Computed values

We ran r²SCAN on Sc3Pd4Zn (space group R-3m) and found that its electric field gradient V_zz at Zn is -0.30 ×10²¹ V/m², its asymmetry parameter of the electric field gradient at Zn is 0.00, its absolute value of the nuclear quadrupole coupling constant of zinc is 0.877 MHz and its highest Zn NQR frequency is 0.263 MHz.
We ran r²SCAN on Na2Bi(CO3)(PO4) (space group P21/m) and found that its electric field gradient V_zz at Na is -0.68 ×10²¹ V/m², its asymmetry parameter of the electric field gradient at Na is 0.47, its absolute value of the nuclear quadrupole coupling constant of sodium is 1.71 MHz, its highest Na NQR frequency is 0.884 MHz, its electric field gradient V_zz at Bi is -22.7 ×10²¹ V/m² and its asymmetry parameter of the electric field gradient at Bi is 0.03.
We ran r2SCAN+rVV10 on I-42d MgGeAs2(001) on I-42d MgSiAs2(001), fit 2 (remark: not checked against measurements) and found that its band offset VBM(MgGeAs2) − VBM(MgSiAs2) is 0.17 eV and its band offset CBM(MgGeAs2) − CBM(MgSiAs2) is -0.06 eV.
When an orthorhombic Ca2Sn(101) slab is calculated with r²SCAN, the surface energy γ is 0.8 J m⁻².
We ran r²SCAN on LuGa2Al2 (space group I4/mmm) (+2% biaxial strain in the (001) plane) (remark: doubtful) and found that its energy difference ΔE with respect to the unstrained lattice is 5.900 meV atom⁻¹.
We ran r²SCAN on NiNb2N4 (space group C2/c, no. 15) and found that its theoretical min. direct gap is 0.44 eV.
We ran r2SCAN with spin–orbit coupling on Ba2Ag2AsP (space group P-6m2, no. 187) (remark: The undoped crystal's own electrons and holes change the coefficient by 10 μV/K or more up to 10¹⁸ per cm³ at 600 K and up to 10¹⁹ at 900 K, and the second set's often at heavier doping and lower temperature too. Those values hang on the gap, and on giving electrons and holes the same relaxation time. r2SCAN usually makes a gap too narrow. HSE06 gives these bands a gap of 0.74 eV) and found that its intrinsic S at T = 300 K (DOS scattering model) is 710 μV/K, its intrinsic S at T = 600 K (DOS scattering model) is 379 μV/K and its intrinsic S at T = 900 K (DOS scattering model) is 268 μV/K.
When BaAl3Si (space group I4mm, no. 107) is calculated with PBEsol (remark: without LO-TO splitting), the maximum zone-center phonon frequency (no LO-TO splitting) is 339 cm^-1.
We ran r2SCAN with spin–orbit coupling on C14H8S4 (space group Cc, no. 9) and found that its valence-band spin splitting Δ_v is 1 meV and its conduction-band spin splitting is 2 meV.
We ran HSE06 on MgZnBi4Se8 (space group R3m, no. 160) and found that its volume per atom is 29 A^3/atom.
When Fr4Na4Te3Se (space group I4mm, no. 107) (+3% uniaxial strain along [110]) is calculated with HSE06, the mean transverse strain ε_trans is -0.770 %.
When Y5ScN6 (space group C2/m, no. 12) is calculated with HSE06, the magnetic moment per atom is 0.0 μ_B/atom.
When CaNiBr6 (space group R-3, no. 148) is calculated with PBEsol, the bulk modulus K is 32 GPa.
We ran r²SCAN on Ba8PdAg2Au (space group P2/m, no. 10) (remark: metallic, and in good metals electrons carry most of the heat) and found that its Pugh's ratio B/G is 2.25, its longitudinal speed of sound is 2.29 km s⁻¹, its transverse sound velocity is 1.21 km s⁻¹, its average speed of sound is 1.36 km s⁻¹, its θ_D is 110 K and its minimum lattice thermal conductivity is 0.19 W/(m K).
When Ti6AlC4 (space group Cmcm, no. 63) is calculated with r²SCAN, the 3d-projected local density of states at the Fermi level per eV per titanium atom is 0.64, the 3p-projected local density of states at the Fermi level per eV per aluminum atom is 0.17 and the 2p-projected local density of states at the Fermi level per eV per carbon atom is 0.077.
When a hexagonal Hf3Al3C5(0001)/cubic ZnSe(110) stack is calculated with r2SCAN+rVV10 (remark: this method failed a lab check: work of separation), the interface separation energy is 1.49 J m⁻².
When Sr6ZnIn (space group I4/mmm) is calculated with r²SCAN, the cohesive energy of the solid is 2.02 eV atom⁻¹ and the crystal density is 3.36 g/cm3.
When Cs2AcNp3O12 (space group C2/m, no. 12) is calculated with r2SCAN+U, the energy above the hull (EAH) is 0.0 meV atom⁻¹ and the crystal density is 7.17 g/cm3.
We ran r²SCAN on Y3CuIn3Ge2 (space group P-62m, no. 189) and found that its electric field gradient V_zz at In is -7.42 ×10²¹ V/m², its asymmetry parameter of the electric field gradient at In is 0.44, its absolute value of the nuclear quadrupole coupling constant of indium is 139 MHz, its highest In NQR frequency is 22.7 MHz, its electric field gradient V_zz at Ge is -10.4 ×10²¹ V/m² and its asymmetry parameter of the electric field gradient at Ge is 0.00.
When tetragonal CuInSe2(110)/cubic CuI(110) is calculated with r2SCAN+rVV10 with HSE06 band edges (remark: not checked against measurements), the band offset VBM(CuInSe2) − VBM(CuI) is 0.05 eV and the band offset CBM(CuInSe2) − CBM(CuI) is -1.76 eV.
We ran r2SCAN+rVV10 on amorphous As5S70Te20Se5 (remark: a learned potential made the glass) and found that its mass per unit volume is 3.201 g/cm3, its Young's modulus E is 12.4 GPa, its average number of nearest neighbors per atom is 2.11, its average bond distance is 2.282 angstrom and its energy of formation is 0.106 eV atom⁻¹.
When Cs2GaBr5 (space group I4mm, no. 107) is calculated with HSE06, the theoretical energy band gap is 3.5 eV.
We ran r²SCAN on La3Zn (space group Immm) and found that its electric field gradient V_zz at Zn is 1.31 ×10²¹ V/m², its asymmetry parameter of the electric field gradient at Zn is 0.48, its absolute value of the nuclear quadrupole coupling constant of zinc is 3.87 MHz and its highest Zn NQR frequency is 1.12 MHz.
We ran r²SCAN on MgAg5Zn (space group P4/mmm, no. 123) and found that its minimum silver–zinc bond distance d_min is 2.61 angstrom, its shortest Ag–Ag distance is 2.91 angstrom and its minimum magnesium–silver bond distance d_min is 2.91 angstrom.